Simulation summary

- HfS₃ (space group Cmcm, #63): r2SCAN+D3(BJ) cell volume V (16 atoms) 330.2 Å³, volume per atom 20.64 Å³